DFT results

## ruthenium(0001) on top of rutile-type ruthenium dioxide (100)
r2SCAN+rVV10 results
work of separation: 2.92 J/m^2
work of adhesion (capped at twice the metal surface energy): 2.92 J/m^2
wetting angle θ: 96 degrees
interface distance d_int: 1.57 angstrom

## orthorhombic copper monotelluride (001) on top of orthorhombic InGaN2(010) [wurtzite (10-10)]
r2SCAN+rVV10 results
remark: this method failed a lab check: work of separation
work of separation: 0.54 J/m^2

## rhombohedral RbLaS2(10-11) on top of tetragonal copper gallium diselenide (110)
r2SCAN+rVV10 results
work of separation: 0.452 J/m^2
d_min (film–substrate): 2.28 angstrom
interface dipole barrier: -1.69 eV

## P6/mmm NdGa2(0001) on Cmc21 Ag2GeS3(100)
r2SCAN+rVV10 results
remark: this method failed a lab check: work of separation
work of separation: 2.84 J/m^2

## cubic radium(100) on top of cubic copper(100)
r2SCAN+rVV10 results
work of separation: 1.31 J/m^2
d_min (film–substrate): 2.88 angstrom
contact potential: -2.23 eV

## F-43m AlAs(110) on C2/c Nb2O5(100)
r2SCAN+rVV10 results
work of separation: 0.710 J/m^2
d_min (film–substrate): 1.79 angstrom
interface dipole barrier: -0.236 eV

## cubic radium(110) on top of tungsten(110) (Im-3m)
r2SCAN+rVV10 results
work of separation: 1.78 J/m^2
d_min (film–substrate): 3.10 angstrom
contact potential: -2.64 eV

## tetragonal tin(110) on top of hexagonal PtSn(10-10)
r2SCAN+rVV10 results
work of separation: 1.45 J/m^2
d_min (film–substrate): 2.76 angstrom
contact potential: 0.0433 eV